First-principles data

r2SCAN meta-GGA gives Na and Zr on each other's sites in Na2Se3Zr [No. 12] (charge: 0) a close anti-site pair energy of 0.85 eV.
PBEsol+SOC gives Br3CsMn(10-10) [No. 194] (film thickness 6.5 Å) (remark: not the ground state) a largest local spin magnetic moment μ_spin of 4.404 μ_B and a magnitude of the largest atomic orbital magnetic moment of 0.010 μ_B.